r²SCAN predicts that Mo3TlSe3 in P63/m (remark: metallic, and in good metals electrons carry most of the heat) has a bulk modulus divided by modulus of rigidity of 1.98, a P-wave velocity VP of 3.02 km/s, a transverse elastic wave velocity vt of 1.66 km/s, an average sound speed v_avg of 1.85 km/s, a θD of 193 K and a minimum lattice thermal conductivity κ_min of 0.43 W/(m K).